First-principles data

r2SCAN gives ScAlCO [P63mc, hexagonal] a formation energy of -1.9 eV per atom.

HSE06 gives Mg3HfZr2Ir3Al3 [Imm2, orthorhombic] a formation energy of -0.8 eV per atom.

vdW-DF3-opt2 predicts that the zinc bismuth phosphide ZnBiP [I212121, orthorhombic] (remark: doubtful: it includes the strain energy of another functional's geometry) has a formation energy of 0.0 eV per atom.

r2SCAN predicts that Ti3TcRh2 [P4/mmm] has a formation energy of -0.8 eV per atom.

mBEEF predicts that the magnesium tantalum fluoride MgTaF6 [Fm-3m, cubic] (remark: doubtful: it includes the strain energy of another functional's geometry) has a formation energy of -3.3 eV per atom.

TM predicts that Mg3AsClI2 [Pm, monoclinic] has a formation energy of -1.1 eV per atom.

r2SCAN gives YbCoGa5 [P4/mmm] a formation energy of -0.4 eV per atom.

r2SCAN gives the Mn-Nb-Ga compound Mn2NbGa [Fm-3m, cubic] a formation energy of -0.2 eV per atom.

PET-MAD-S 1.6 (machine-learned potential) gives the Ba-Au-Zn compound BaAuZn3 [I4mm, tetragonal] a formation energy of -0.4 eV per atom.

r2SCAN predicts that IrB2 (iridium diboride) [Pmmn, orthorhombic] has a formation energy of -0.1 eV per atom.

r2SCAN+U predicts that Ba2LaCu2CoO7 [Pmmm, orthorhombic] has a formation energy of -2.2 eV per atom.

r2SCAN+rVV10 gives the barium bromide BaBr3 [P21/m, monoclinic] a formation energy of -1.9 eV per atom.